Calculated properties

germanium monosulfide (space group Pmma, #51) | r2SCAN+rVV10 | electrons per atom (filled shells, Ge 4s) 1.3 | band centre from the Fermi level (filled shells, Ge 4s) -10.21 eV | electrons per atom (filled shells, Ge 4p) 2.4 | electrons per atom (filled shells, S 3p) 4.5 | band centre from the Fermi level (filled shells, S 3p) -3.72 eV
La2Pd2GeSb (space group P-6m2, #187) | r2SCAN | electrons per atom (filled shells, Ge 4s) 1.4 | band centre from the Fermi level (filled shells, Ge 4s) -8.17 eV | electrons per atom (filled shells, Ge 4p) 3.1 | band centre from the Fermi level (filled shells, Ge 4p) -1.80 eV | electrons per atom (filled shells, Sb 5s) 1.5 | band centre from the Fermi level (filled shells, Sb 5s) -9.57 eV
SrAuGa2Al (space group Imm2, #44) | r2SCAN | electrons per atom (filled shells, Al 3p) 2.2 | band centre from the Fermi level (filled shells, Al 3p) -3.46 eV
Sr3Ga2Si4 (space group C2/m, #12) | r2SCAN | electrons per atom (filled shells, Ga 4s) 1.1 | band centre from the Fermi level (filled shells, Ga 4s) -7.15 eV | electrons per atom (filled shells, Ga 4p) 2.3 | band centre from the Fermi level (filled shells, Ga 4p) -3.94 eV | electrons per atom (filled shells, Si 3p) 3.4 | band centre from the Fermi level (filled shells, Si 3p) -2.68 eV
La8Fe2Co (space group P-1) | r2SCAN | electrons per atom (filled shells, La 5d) 2.3 | band centre from the Fermi level (filled shells, La 5d) -1.40 eV | electrons per atom (filled shells, La 4f) 0.2 | band centre from the Fermi level (filled shells, La 4f) -1.36 eV | electrons per atom (filled shells, Fe 3d) 7.0 | band centre from the Fermi level (filled shells, Fe 3d) -1.58 eV
Rb2PuHfTe4 (space group P2/m, #10) | r2SCAN+rVV10 | electrons per atom (filled shells, Te 5s) 1.7 | band centre from the Fermi level (filled shells, Te 5s) -11.59 eV | electrons per atom (filled shells, Te 5p) 4.7 | band centre from the Fermi level (filled shells, Te 5p) -3.21 eV
Y2Co2Te (space group P6_3/mmc, #194) | r2SCAN | electrons per atom (filled shells, Te 5p) 4.6 | band centre from the Fermi level (filled shells, Te 5p) -3.33 eV
La2Co4AlGe3 (space group P-4m2, #115) | r2SCAN | electrons per atom (filled shells, Al 3p) 2.1 | band centre from the Fermi level (filled shells, Al 3p) -3.37 eV | electrons per atom (filled shells, Ge 4s) 1.4 | band centre from the Fermi level (filled shells, Ge 4s) -8.93 eV | electrons per atom (filled shells, Ge 4p) 3.1 | band centre from the Fermi level (filled shells, Ge 4p) -3.09 eV
CuMnSb2Se5 (space group Cmc2_1, #36) | r2SCAN+rVV10 | electrons per atom (filled shells, Sb 5p) 2.5 | electrons per atom (filled shells, Se 4p) 4.6 | band centre from the Fermi level (filled shells, Se 4p) -3.11 eV
W3P (space group I-42m, #121) | r2SCAN | electrons per atom (filled shells, W 5d) 5.1 | band centre from the Fermi level (filled shells, W 5d) -3.41 eV | electrons per atom (filled shells, P 3p) 3.4 | band centre from the Fermi level (filled shells, P 3p) -6.41 eV
IrPtGe4 (space group I4_1/amd, #141) | r2SCAN | electrons per atom (filled shells, Ir 5d) 8.1 | band centre from the Fermi level (filled shells, Ir 5d) -3.43 eV | electrons per atom (filled shells, Pt 5d) 8.9 | band centre from the Fermi level (filled shells, Pt 5d) -4.41 eV | electrons per atom (filled shells, Ge 4s) 1.5 | band centre from the Fermi level (filled shells, Ge 4s) -8.93 eV
Zr3GeAs2 (space group Immm, #71) | r2SCAN | electrons per atom (filled shells, Zr 4d) 3.0 | band centre from the Fermi level (filled shells, Zr 4d) -3.17 eV | electrons per atom (filled shells, Ge 4s) 1.4 | band centre from the Fermi level (filled shells, Ge 4s) -9.23 eV | electrons per atom (filled shells, Ge 4p) 3.1 | band centre from the Fermi level (filled shells, Ge 4p) -2.92 eV